Computed values

Compound & Space group & Method & Remark & Result \\
\hline
HfZr2PtAuNiAl3 & Imm2 & PBEsol & - & cell volume 611.8 Å³; number of atoms in the cell 36 \\
rhombohedral Na2NiO6 & #148 & PET-OMat-S (machine-learned potential) & doubtful: it relaxed to a cell whose proportions differ from the given one's by over 8% & cell volume (hexagonal axes, Z = 3) 319.4 Å³ \\
tetragonal Rb2SBr4 & #139 & PBEsol & - & cell volume 510.4 Å³; number of atoms in the cell 14 \\
monoclinic Ga4Al2P3SbAs2 & #8 & LDA & - & cell volume 524.1 Å³; number of atoms in the cell 24; volume per atom 21.84 Å³ \\
wurtzite SiGe & - & LDA & - & cell volume 82.28 Å³; number of formula units Z 2 \\
Bi3B6O14 & P1 & r2SCAN & - & cell volume (23 atoms) 244.7 Å³; volume per atom 10.64 Å³ \\
3R-InAgO2 & - & MS2 & - & cell volume (hexagonal axes, Z = 3) 176.1 Å³ \\
hcp Zn & - & PET-OMat-S (machine-learned potential) & - & cell volume (2 atoms) 30.13 Å³; volume per atom 15.06 Å³ \\
tetragonal La2Co & #140 & r2SCAN & - & cell volume 336.1 Å³; number of atoms in the cell 12 \\
GaAl2P2Sb & Imm2 & PBEsol & - & cell volume (12 atoms) 275.5 Å³ \\
orthorhombic Ga4AsSb3 & #25 & r2SCAN+D4 & - & cell volume 215.0 Å³; number of formula units Z 1; volume per atom 26.87 Å³ \\
Sr4ZnCdP2As2 & Pm & HSE06 & - & cell volume 291.2 Å³; number of formula units Z 1 \\
Ti6Ga2P & P-62m & r2SCAN & - & cell volume 142.9 Å³; number of formula units Z 1; volume per atom 15.88 Å³ \\
hexagonal LaNiGa & #187 & PBEsol & - & cell volume (Z = 1) 61.51 Å³; volume per atom 20.50 Å³ \\
orthorhombic Zr3BiO & #63 & r2SCAN & - & cell volume 377.8 Å³; number of formula units Z 4 \\
rhombohedral KNbO3 & R3m & r2SCAN & - & cell volume (hexagonal axes) 195.1 Å³; number of formula units Z 3 \\
orthorhombic NbSnSi6C4Ge4 & #38 & PET-OMAD-S (machine-learned potential) & - & cell volume 506.3 Å³; number of atoms in the cell 32 \\
rhombohedral SrBiFeZrO6 & #146 & PET-OMat-S (machine-learned potential) & not the ground state & cell volume (hexagonal axes) 410.3 Å³; number of formula units Z 3 \\
tetragonal LaAgSbF & #129 & HSE06 & - & cell volume (8 atoms) 171.2 Å³ \\
corundum-type In2O3 & R-3c & r2SCAN+rVV10 & - & cell volume (hexagonal axes) 379.2 Å³; number of atoms in the cell 30 \\
monoclinic CuPd2F6 & #15 & r2SCAN+U+rVV10 & - & cell volume 480.6 Å³; number of atoms in the cell 36; volume per atom 13.35 Å³ \\
rhombohedral Ga4P3As & #166 & RPBE & - & cell volume (hexagonal axes) 447.9 Å³; number of formula units Z 3 \\
Al5GaSb2As4 & P3m1 & PBEsol & doubtful & cell volume (Z = 1) 299.4 Å³ \\
monoclinic Li2Cu2PoO6 & #12 & r2SCAN & - & cell volume (22 atoms) 253.7 Å³ \\